Computed values

Task: estimate the band alignment in G0W0 (on r²SCAN's bands) result for a (101̄4)-oriented surface of potassium yttrium oxide (KYO₂) (space group R3̄m, No. 166).
Answer: ionisation energy of the most stable surface (G₀W₀) 5.77 eV and surface G0W0 electron affinity -0.78 eV